Computed values

[r2SCAN+U] Mn3Ti3O8 (P21/c): total magnetic moment per formula unit = 0.00 μB
[r2SCAN+rVV10] HgGaAsBr2 (Fddd): total magnetic moment per formula unit = 0.00 μB
[HSE06] Sr3Ti2RuO9 (P4/mmm) (remark: doubtful: the run may have ended in a false, metastable or unconverged electronic or spin state): total magnetic moment per formula unit = 0.12 μB
[r2SCAN] Y3C (Immm): total magnetic moment per formula unit = 0.00 μB
[r2SCAN] LaSeI (R-3m): total magnetic moment per formula unit = 0.00 μB
[r2SCAN+U] NaSrCrF6 (P21/c) (remark: the magnetic order is undecided): total magnetic moment per formula unit = 3.00 μB
[r2SCAN] Heusler Co2VSi: total magnetic moment per formula unit = 3.0 μB
[r2SCAN+rVV10] Ba3Fe2O5S (P4/mmm) (remark: another spin order may be lower): total magnetic moment per formula unit = 9.23 μB